Computed values

With DFT (PBEsol), we obtain for tetragonal La2TaON3 (I4mm) a calculated lowest direct bandgap of 0.74 eV.

Calculations on Cs2LaLuS4 (P-3m1) with hybrid DFT (HSE06) yield a calculated lowest direct bandgap of 3.49 eV.

With DFT (PBE), we obtain for Ruddlesden–Popper Cs2CdCl4 (I4/mmm) a calculated lowest direct bandgap of 3.46 eV.

Calculations on monoclinic Li2HfS3 (C2/m) with hybrid DFT (HSE06) yield a calculated lowest direct bandgap of 2.59 eV.

With DFT (r2SCAN), we obtain for monoclinic LiPSe2 (Pm) a calculated lowest direct bandgap of 0.14 eV.

With hybrid DFT (HSE06), we obtain for tetragonal K2HfI6 (I4/m) a calculated lowest direct bandgap of 3.13 eV.

Calculations on hexagonal TlVCl3 (P63/mmc) with DFT (PBE) yield a calculated lowest direct bandgap of 1.28 eV.

With hybrid DFT (HSE06), we obtain for MgCrMoO4 (C2) a calculated lowest direct bandgap of 2.73 eV and a calculated density of 5.16 g/cc.

With hybrid DFT (HSE06), we obtain for monoclinic SrBi2O4 (C2/m) a calculated lowest direct bandgap of 3.84 eV.

With hybrid DFT (HSE06), we obtain for Ba2ZnAsN (P21/m) a calculated lowest direct bandgap of 1.38 eV.

Calculations on KNaSeF6 (P312) with hybrid DFT (HSE06) yield a calculated lowest direct bandgap of 5.83 eV.

With hybrid DFT (HSE06), we obtain for orthorhombic LiGaSi2O6 (Aea2) a calculated lowest direct bandgap of 6.33 eV.

With hybrid DFT (HSE06), we obtain for Ag2GeTe3 (Cc) a calculated lowest direct bandgap of 0.48 eV.

With r²SCANh, we obtain for monoclinic Na3In2RhS6 (C2/m) a calculated lowest direct bandgap of 2.81 eV, a calculated density of 4.16 g/cc and a signed distance to the hull of all other phases (positive above) of 5 meV atom⁻¹.

Calculations on Tl3ZrF7 (Fmm2) with PBE0 yield a calculated lowest direct bandgap of 5.81 eV, a calculated band gap with SOC of 5.46 eV, a calculated density of 6.34 g/cc and a signed distance to the hull of all other phases (positive above) of 16 meV atom⁻¹.

Calculations on cubic Cs2TlBF6 (Fm-3m) with hybrid DFT (HSE06) yield a calculated lowest direct bandgap of 6.79 eV.